{"formula": "orthorhombic GdVB4", "sg": "No. 55", "xc": "r²SCAN", "shortest B–B distance [angstrom]": 1.76, "NN V–B separation [angstrom]": 2.29, "NN Gd–B separation [angstrom]": 2.64}
{"formula": "cubic VFeCoBe", "sg": "No. 216", "xc": "r²SCAN", "NN Fe–Be separation [angstrom]": 2.35, "NN V–Co separation [angstrom]": 2.35, "NN V–Fe separation [angstrom]": 2.35}
{"formula": "NaBaEuSi3O9", "sg": "P212121", "xc": "r²SCAN", "NN Si–O separation [angstrom]": 1.59, "NN Eu–O separation [angstrom]": 2.28, "NN Na–O separation [angstrom]": 2.33, "NN Ba–O separation [angstrom]": 2.72}
{"formula": "Tl3O4", "sg": "Fd-3m", "xc": "r²SCAN", "NN Tl–O separation [angstrom]": 2.30}
{"formula": "orthorhombic Cu8Zn2Ga", "sg": "No. 71", "xc": "r²SCAN", "shortest Cu–Cu distance [angstrom]": 2.48, "NN Cu–Zn separation [angstrom]": 2.48, "NN Cu–Ga separation [angstrom]": 2.52}
{"formula": "rhombohedral Sc8Ge3SiTe4", "sg": "No. 166", "xc": "r²SCAN", "NN Sc–Ge separation [angstrom]": 2.73, "NN Sc–Si separation [angstrom]": 2.73, "NN Sc–Te separation [angstrom]": 2.99}
{"formula": "orthorhombic Y4MnSn8", "sg": "No. 25", "xc": "r²SCAN", "NN Mn–Sn separation [angstrom]": 2.57, "shortest Sn–Sn distance [angstrom]": 2.93, "NN Y–Sn separation [angstrom]": 3.15}
{"formula": "CH3CeO7S", "sg": "P41", "xc": "r²SCAN+U", "NN H–O separation [angstrom]": 0.97, "NN H–C separation [angstrom]": 1.10, "NN C–O separation [angstrom]": 1.26, "NN S–O separation [angstrom]": 1.47, "NN Ce–O separation [angstrom]": 2.40}
{"formula": "orthorhombic CaNb2S4", "sg": "No. 57", "xc": "r²SCAN", "NN Nb–S separation [angstrom]": 2.46, "NN Ca–S separation [angstrom]": 2.72}
{"formula": "cubic MgTiF6", "sg": "No. 225", "xc": "r²SCAN", "NN Ti–F separation [angstrom]": 1.87, "NN Mg–F separation [angstrom]": 1.98}
{"formula": "rhombohedral LaInBr", "sg": "No. 166", "xc": "r²SCAN+rVV10", "shortest In–In distance [angstrom]": 2.81, "NN La–Br separation [angstrom]": 3.12}
{"formula": "tetragonal NbNi12Zn3", "sg": "No. 123", "xc": "r²SCAN", "NN Ni–Zn separation [angstrom]": 2.48, "shortest Ni–Ni distance [angstrom]": 2.49, "NN Nb–Ni separation [angstrom]": 2.53}
{"formula": "triclinic RbAg2ThCl8", "sg": "No. 2", "xc": "r²SCAN+rVV10", "NN Ag–Cl separation [angstrom]": 2.45, "NN Th–Cl separation [angstrom]": 2.67, "NN Rb–Cl separation [angstrom]": 3.27}
{"formula": "triclinic Ga", "sg": "No. 2", "xc": "r²SCAN", "shortest Ga–Ga distance [angstrom]": 2.69}
{"formula": "monoclinic Pd2AuF8", "sg": "No. 12", "xc": "r²SCAN", "NN Pd–F separation [angstrom]": 1.89, "NN Au–F separation [angstrom]": 2.10}
{"formula": "orthorhombic Sr2AgSn3", "sg": "No. 69", "xc": "r²SCAN", "NN Ag–Sn separation [angstrom]": 2.68, "NN Sr–Sn separation [angstrom]": 3.61}